First-principles data

rhombohedral Cl6Na2TbTl (R3, No. 146) was studied in r2SCAN+rVV10 shifted to the HSE06 gap, where its n(E ⊥ c) at 589 nm equals 1.79 and its refractive index for 589 nm light polarised parallel to the c-axis equals 1.78. monoclinic At2CaH2 (C2/m, No. 12) was studied in r2SCAN+rVV10 shifted to the HSE06 gap, where its refractive index at 589 nm at 13° to the c axis equals 1.95, its n (E ∥ b, λ = 589 nm) equals 2.00 and its 589 nm refractive index along an indicatrix axis inclined at 13° to a equals 2.02. Within r2SCAN shifted to the HSE06 gap, orthorhombic BrCa2O4P (Pbcm, No. 57) is found to have a refractive index along the a axis at 589 nm of 1.80, a n (E ∥ b, λ = 589 nm) of 1.78 and a refractive index for 589 nm light polarised parallel to the c-axis of 1.78. rhombohedral CsF6U (R-3, No. 148) was studied in r2SCAN+U shifted to the HSE06 gap, where its n(E ⊥ c) at 589 nm equals 1.55 and its refractive index for 589 nm light polarised parallel to the c-axis equals 1.57. Within r2SCAN+rVV10 shifted to the HSE06 gap, monoclinic CaCl6Pt (C2/c, No. 15) is found to have a n (E ∥ b, λ = 589 nm) of 2.15, a refractive index at 589 nm at 38° to the c axis of 2.17 and a 589 nm refractive index along an indicatrix axis inclined at 38° to a of 2.23. trigonal Br6CsVY (P312, No. 149) was studied in r2SCAN+U+rVV10 shifted to the HSE06 gap, where its n(E ⊥ c) at 589 nm equals 1.77 and its refractive index for 589 nm light polarised parallel to the c-axis equals 1.76. orthorhombic As2Cs2KLu (Ibam, No. 72) was studied in r2SCAN+rVV10 shifted to the HSE06 gap, where its refractive index along the a axis at 589 nm equals 2.65, its n (E ∥ b, λ = 589 nm) equals 2.81 and its refractive index for 589 nm light polarised parallel to the c-axis equals 2.89. monoclinic Li2ScTe4Y (P2/m, No. 10) was studied in r2SCAN shifted to the HSE06 gap with spin–orbit coupling, where its index of refraction at 589 nm for light polarized perpendicular to the ab-plane equals 3.20, its n (E ∥ b, λ = 589 nm) equals 3.69 and its refractive index along the a axis at 589 nm equals 3.76. triclinic C12H14Cl2N2O8 (P-1, No. 2) was studied in r2SCAN+rVV10 shifted to the HSE06 gap, where its n (λ = 589 nm, E at 30° to b) equals 1.54, its 589 nm refractive index along an indicatrix axis inclined at 27° to a equals 1.77 and its refractive index at 589 nm at 18° to the c axis equals 1.80. rhombohedral GeSb2Se4 (R3m, No. 160) was studied in r2SCAN+rVV10 shifted to the HSE06 gap, where its n(E ⊥ c) at 589 nm equals 5.21 and its refractive index for 589 nm light polarised parallel to the c-axis equals 5.88. triclinic C10H20N2O3 (P1, No. 1) was studied in r2SCAN+rVV10 shifted to the HSE06 gap, where its refractive index at 589 nm at 15° to the c axis equals 1.53, its n (λ = 589 nm, E at 5° to b) equals 1.57 and its RI at 589 nm (almost normal to the bc plane) equals 1.62. monoclinic C4H6N3NaO6 (P21/c, No. 14) was studied in r2SCAN+rVV10 shifted to the HSE06 gap, where its index of refraction for 589 nm light polarized perpendicular to the bc-plane equals 1.42, its refractive index for 589 nm light polarised parallel to the c-axis equals 1.74 and its n (E ∥ b, λ = 589 nm) equals 1.76. Within r2SCAN+rVV10 shifted to the HSE06 gap, AuGeF6 (P-1) is found to have a n (λ = 589 nm, E at 25° to b) of 1.56, a refractive index at 589 nm at 10° to the c axis of 1.67 and a 589 nm refractive index along an indicatrix axis inclined at 28° to a of 1.68. AcBiCr2O6 (R3) was studied in r2SCAN+U shifted to the HSE06 gap, where its n(E ⊥ c) at 589 nm equals 2.43 and its refractive index for 589 nm light polarised parallel to the c-axis equals 2.38. monoclinic AgBr6CsLa (C2, No. 5) was studied in r2SCAN+rVV10 shifted to the HSE06 gap, where its 589 nm refractive index along an indicatrix axis inclined at 19° to a equals 1.75, its refractive index at 589 nm at 27° to the c axis equals 2.15 and its n (λ = 589 nm, E at 7° to b) equals 3.01. monoclinic Al4AmGd3O12 (Pm, No. 6) was studied in r2SCAN shifted to the HSE06 gap, where its n (E ∥ b, λ = 589 nm) equals 1.93, its refractive index at 589 nm at 3° to the c axis equals 1.95 and its RI at 589 nm (almost normal to the bc plane) equals 1.97. Within r2SCAN shifted to the HSE06 gap, orthorhombic AgBiPdS3 (P212121, No. 19) is found to have a refractive index along the a axis at 589 nm of 3.26, a n (E ∥ b, λ = 589 nm) of 4.04 and a refractive index for 589 nm light polarised parallel to the c-axis of 4.48. Within r2SCAN shifted to the HSE06 gap, tetragonal GaO6SbSr2 (I4/m, No. 87) is found to have a n(E ⊥ c) at 589 nm of 1.96 and a refractive index for 589 nm light polarised parallel to the c-axis of 1.97. Within r2SCAN+U shifted to the HSE06 gap, Li2ScTiO4 (Imm2) is found to have a refractive index along the a axis at 589 nm of 2.10, a n (E ∥ b, λ = 589 nm) of 2.16 and a refractive index for 589 nm light polarised parallel to the c-axis of 2.08. monoclinic Cl8Ga2NpPb (P2/m, No. 10) was studied in r2SCAN+rVV10 shifted to the HSE06 gap, where its 589 nm refractive index along an indicatrix axis inclined at 42° to a equals 2.12, its n (E ∥ b, λ = 589 nm) equals 2.28 and its refractive index at 589 nm at 45° to the c axis equals 2.47. Within r2SCAN shifted to the HSE06 gap, K4BaF6 (R-3c) is found to have a n(E ⊥ c) at 589 nm of 1.41 and a refractive index for 589 nm light polarised parallel to the c-axis of 1.42. triclinic BaGeO3 (P-1, No. 2) was studied in r2SCAN shifted to the HSE06 gap, where its RI (λ = 589 nm, close to the ac-plane normal) equals 1.75, its 589 nm refractive index along an indicatrix axis inclined at 7° to a equals 1.76 and its refractive index at 589 nm at 4° to the c axis equals 1.76. Within r2SCAN+rVV10 shifted to the HSE06 gap, orthorhombic CeMgRbTe3 (Cmcm, No. 63) is found to have a refractive index along the a axis at 589 nm of 2.38, a n (E ∥ b, λ = 589 nm) of 2.25 and a refractive index for 589 nm light polarised parallel to the c-axis of 2.34. Within r2SCAN shifted to the HSE06 gap, RbY(NH2)4 (C2/c) is found to have a 589 nm refractive index along an indicatrix axis inclined at 46° to a of 1.64, a refractive index at 589 nm at 19° to the c axis of 1.67 and a n (E ∥ b, λ = 589 nm) of 1.68.